Simulation summary

CHGNet 0.3.0 (machine-learned potential) predicts that WO3 [Cc] (remark: doubtful) has a unit cell volume of 232.1 Å³ and a number of atoms in the cell of 16. r2SCAN gives AgAlSnS4 [I-4] a unit-cell volume (14 atoms) of 338.5 Å³ and a volume per atom of 24.18 Å³.